SrCuHg2F8 in P-1 was studied in r²SCAN, where its V/N equals 14.3 Å³/atom.